DFT-r2SCAN run on CaSnTeO6 [P312] finished: theoretical density = 5.25 g/cm3, decomposition energy (negative if stable) = -16 meV atom⁻¹, cohesive energy = 4.69 eV/atom
DFT-r2SCAN run on tetragonal Sc2La2SrO7 [I4/mmm] finished: theoretical density = 5.52 g/cm3, decomposition energy (negative if stable) = 41 meV atom⁻¹, cohesive energy = 6.78 eV/atom
DFT-r2SCAN run on La2NCl3 [Ibam] finished: theoretical density = 4.46 g/cm3, cohesive energy = 5.31 eV/atom
DFT-r2SCAN run on hexagonal Ta5Si3C [P6_3/mcm] finished: theoretical density = 12.79 g/cm3, decomposition energy (negative if stable) = 1 meV atom⁻¹, cohesive energy = 7.42 eV/atom, DOS at E_F = 0.41 per eV per atom
DFT-PBE run on tetragonal BaSb [P4_12_12] finished: theoretical density = 4.70 g/cm3, cohesive energy = 3.24 eV/atom
DFT-r2SCAN run on orthorhombic CuOHF [Pna2_1] finished: theoretical density = 4.67 g/cm3, decomposition energy (negative if stable) = 45 meV atom⁻¹, cohesive energy = 3.75 eV/atom
r2SCAN+rVV10 run on tetragonal CoMgGe [P4/nmm] finished: theoretical density = 5.74 g/cm3, decomposition energy (negative if stable) = 2 meV atom⁻¹, cohesive energy = 3.84 eV/atom, DOS at E_F = 0.42 per eV per atom
DFT-r2SCAN run on hexagonal ordered Ba0.5Sr0.5RuO3 [P6_3/mmc] finished: theoretical density = 6.61 g/cm3, decomposition energy (negative if stable) = 35 meV atom⁻¹, cohesive energy = 5.36 eV/atom, DOS at E_F = 0.31 per eV per atom
DFT-PBEsol run on CaSr2Bi2 [P-3m1] finished: theoretical density = 5.609 g/cm3, average nearest-neighbor distance = 3.331 angstrom, unit-cell parameter a = 5.535 angstrom, c lattice constant = 7.065 angstrom, mean distance d_avg of the 4 nearest atoms from the Sr site = 3.329 angstrom
r2SCAN+rVV10 run on orthorhombic ordered LaTe0.5S1.5 [Pma2] finished: theoretical density = 5.56 g/cm3, decomposition energy (negative if stable) = 78 meV atom⁻¹, cohesive energy = 5.40 eV/atom, DOS at E_F = 0.08 per eV per atom
DFT-r2SCAN run on rhombohedral RhRu3Ge4 [R3] finished: theoretical density = 10.04 g/cm3, cohesive energy = 5.27 eV/atom, DOS at E_F = 0.365 per eV per atom
DFT-r2SCAN run on orthorhombic AgCsTe [Pnma] finished: theoretical density = 4.41 g/cm3, cohesive energy = 2.70 eV/atom